Task: estimate the r²SCAN result for CdBeS₂ (#122).
Answer: magnetization M 0.00 μB/atom

Task: estimate the r2SCAN+rVV10 result for K₆NiC₈ (#139).
Answer: magnetization M 0.00 μB/atom

Q: What does r²SCAN give for Rb₂MnFe(CN)₆ (#166)?
A: The magnetization M is 0.00 μB/atom.

Task: estimate the LDA result for MoAu₅ (#189) (+2% (0001) biaxial strain).
Answer: magnetization M 0.07 μB/atom

Q: What does rev-vdW-DF2 give for MoCo5Si4 (P4/mmm) (on the lattice of MoRu5Si4)?
A: The magnetization M is 0.37 μB/atom.

Q: What does r2SCAN+U give for Fe2GaCrO6 (Cm)?
A: The magnetization M is 0.00 μB/atom.

Q: What does r²SCAN give for V₂MnB₂ (#127)?
A: The magnetization M is 0.00 μB/atom.

Q: What does GGA-PBEsol give for the (11-20) surface of Co4Pd2Ni (R3m) (6.4 Å film)?
A: The magnetization M is 1.23 μB/atom.

Task: estimate the r²SCAN result for UCuSb₂ (#11).
Answer: magnetization M 0.66 μB/atom

Q: What does GGA-PBEsol give for FeRhPdMn (#119) (at 6 GPa)?
A: The magnetization M is 0.02 μB/atom.

Task: estimate the r2SCAN+rVV10 result for MnFeTe₂ (#115).
Answer: magnetization M 0.00 μB/atom

Q: What does GGA-PBEsol give for TaV₃ (#225)?
A: The magnetization M is 0.00 μB/atom.

Q: What does r²SCAN give for Bi₂Zr₅O₁₃ (#14)?
A: The magnetization M is 0.00 μB/atom.

Q: What does r²SCAN give for Ba8ZrTi7O24 (I4mm)?
A: The magnetization M is 0.00 μB/atom.

Task: estimate the v2-sregTM result for Fe₇RhNi₂ (#156) (remark: doubtful).
Answer: magnetization M 0.57 μB/atom

Task: estimate the r2SCAN+rVV10 result for In₃Ta₂O₆ (#12).
Answer: magnetization M 0.00 μB/atom

Q: What does r2SCAN+U give for LiVSi2O6 (C2/c)?
A: The magnetization M is 0.00 μB/atom.

Q: What does r2SCAN+U give for RbK2CrO4 (Fmm2)?
A: The magnetization M is 0.00 μB/atom.

Task: estimate the r²SCAN result for Cr6C (C2/m).
Answer: magnetization M 0.27 μB/atom

Task: estimate the r²SCAN result for Zr₇Ta₈CuC₁₆ (#2).
Answer: magnetization M 0.00 μB/atom

Q: What does r²SCAN give for RbAsP₂O₇ (#5)?
A: The magnetization M is 0.00 μB/atom.

Q: What does r²SCAN give for CsEuTe₃O₈ (#2)?
A: The magnetization M is 0.46 μB/atom.

Q: What does r²SCAN give for KAu₃GeS₄ (#15)?
A: The magnetization M is 0.00 μB/atom.

Q: What does r²SCAN give for SrLa₂YCo (#123)?
A: The magnetization M is 0.00 μB/atom.

Task: estimate the r²SCAN result for Na₂NbReO₆ (#14).
Answer: magnetization M 0.00 μB/atom

Q: What does r2SCAN+rVV10 give for Bi₂Cd₂Mn₃In₂Ga₂Te₈ (#25) (remark: the magnetic order is undecided)?
A: The magnetization M is 0.00 μB/atom.

Q: What does PBEsol+SOC give for MoPt₃ (#221)?
A: The magnetization M is 0.38 μB/atom.

Task: estimate the HSE result for Sr₃In₂(PO₄)₄ (#14).
Answer: magnetization M 0.00 μB/atom

Task: estimate the r²SCAN result for Fe₃Ni₆Cu (#11).
Answer: magnetization M 1.33 μB/atom

Task: estimate the r2SCAN+rVV10 result for Rb₂AlOHF₅ (#3).
Answer: magnetization M 0.00 μB/atom

Task: estimate the r2SCAN+rVV10 result for Cs₂K₂MgIn₂As₄ (#12).
Answer: magnetization M 0.00 μB/atom

Task: estimate the r²SCAN result for TiCoIrIn (F-43m).
Answer: magnetization M 0.00 μB/atom